HgLiO4V (space group P-421m) | r2SCAN+rVV10 | net moment per formula unit: 0.00 μB
Mn2Ge (space group P63/mmc) | PBEsol+SOC (remark: other calculations of this phase find no net moment) | total spin moment: 4.09 μB/formula unit
Bi2Er6Mn (space group P-62m) | r2SCAN (remark: 4f moments left out) | total spin moment: 1.00 μB/formula unit
GeS (space group R-3m) | r2SCAN+D4 | total magnetic moment: 0.00 μB per formula unit
C3Hf2STi2 (space group P63/mmc) | r2SCAN | total spin moment: 0.00 μB/formula unit
Br3CsCu2 (space group Cmcm) | r2SCAN+rVV10 | total magnetic moment: 0.00 μB per formula unit
CeOs2 (space group Fd-3m) | r2SCAN | net moment per formula unit: 0.00 μB
As2BaInRb (space group Ima2) | HSE06 | total magnetic moment: 0.00 μB per formula unit
IrNdP (space group I41md) | r2SCAN (remark: other calculations of this phase find no net moment) | magnetic moment per formula unit: 3.12 μB
BaGd2O5Pd (space group P4/mbm) | r2SCAN | net moment per formula unit: 0.00 μB
As2O5 (space group C2/c) | r2SCAN | net magnetic moment: 0.00 μB/formula unit
scheelite-type O4TcTl | r2SCAN+rVV10 | magnetic moment per formula unit: 0.00 μB
Ti6SnN3 (space group P63/mmc) | r2SCAN | magnetic moment: 0.00 μB per formula unit
Cu6Mn9O20 (space group Cm) | r2SCAN+U+rVV10 (remark: the magnetic order is undecided) | net moment per formula unit: 29.00 μB
Bi2InNaS4 (space group Imma) | r2SCAN+rVV10 | M_tot per f.u.: 0.00 μ_B
CuInMg2S4 (space group I-42m) | r2SCAN | total magnetic moment per formula unit: 0.00 μB
Cs2F6InSc (space group Fm-3m) | r2SCAN | magnetic moment: 0.00 μB/formula unit
C4MoNb3 (space group R-3m) | r2SCAN | net magnetic moment: 0.00 μB/formula unit
HP3Ti5 (space group P63/mcm) | r2SCAN | magnetic moment: 1.74 μB per formula unit
Fe2MnNb2O8 (space group C2/c) | r2SCAN | net moment: 0.00 μB/formula unit
CaCr2Se4 (space group Fd-3m) | r2SCAN | magnetic moment per formula unit: 6.00 μB
Tl2HfS3 (space group C2/m) | r2SCAN | magnetic moment: 0.00 μB per formula unit
HMnO10P3Rb (space group C2/c) | r2SCAN+U | magnetic moment: 4.0 μB/formula unit
HfTi15N16 (space group Im-3m) | r2SCAN | magnetic moment: 0.00 μB per formula unit
MgNi2Pt9 (space group P4/mmm) | r2SCAN | total magnetic moment: 0.00 μB/formula unit
AlGdSi (space group I41md) | r2SCAN | total magnetic moment: 0.00 μB per formula unit
CoTe2 (space group Pa-3) | r2SCAN+rVV10 | magnetic moment per formula unit: 1.0 μB
Nb2PSe2 (space group R-3m) | PBE | total spin moment per formula unit: 0.00 μB
N2O2ThU (space group R-3m) | r2SCAN | magnetic moment per formula unit: 0.00 μB
AgLaOS (space group P4/nmm) | HSE06 | total magnetic moment: 0.00 μB per formula unit
Co3Rh (space group Pm-3m) | LDA (VWN) | magnetic moment per formula unit: 5.53 μB
cadmoindite (CdIn2S4) | r2SCAN+rVV10 | magnetic moment per formula unit: 0.00 μB